Computed values

crystal, space group, theory, result
WC-type niobium nitride, -, PET-OMat-S (machine-learned potential), unit cell volume 22.22 Å³; number of atoms in the cell 2
orthorhombic Ag3Dy2RbTe5, Cmcm, r²SCAN+rVV10, unit cell volume (44 atoms) 1321 Å³
InGaAl2Sb3As, Cm, PBEsol, unit cell volume 458.9 Å³; number of formula units Z 2
cubic CdGa16Hg7O32, P-43m, r²SCAN+rVV10, unit cell volume 649.0 Å³; number of formula units Z 1
tetragonal Al2Ru, I4/mmm, SG4, unit cell volume (6 atoms) 82.00 Å³
tetragonal ILiO2, P42/ncm, r²SCAN+D3(BJ), unit cell volume (Z = 4) 221.7 Å³
rhombohedral K2O3Sn2, -, r²SCAN, "unit cell volume (hexagonal axes, Z = 3) 446.9 Å³; volume per atom 21.28 Å³"
trigonal Al2Mg2Te5, P-3m1, r²SCAN+rVV10, unit cell volume 268.7 Å³; number of formula units Z 1
FeB-type zirconium monosilicide, -, SevenNet-l3i5 (machine-learned potential), unit cell volume 142.9 Å³; number of atoms in the cell 8
orthorhombic CNNbTa, Pmm2, PBEsol, unit cell volume 43.79 Å³; number of formula units Z 1
tetragonal GeScV, P4/nmm, r²SCAN, unit cell volume 102.1 Å³; number of atoms in the cell 6
rhombohedral Cr3InS6, R-3, r²SCAN, "unit cell volume (hexagonal axes, 30 atoms) 585.6 Å³"
BaPdO3, P63mc, PBEsol, unit cell volume (Z = 2) 147.8 Å³
orthorhombic Si3Sn, Pmma, PET-OMat-S (machine-learned potential), unit cell volume (8 atoms) 189.9 Å³; volume per atom 23.74 Å³
zinc-blende HgSe, F-43m, MS2, unit cell volume 232.7 Å³; number of formula units Z 4
MnS4, P1, PBE, unit cell volume 565.4 Å³; number of formula units Z 4; volume per atom 28.27 Å³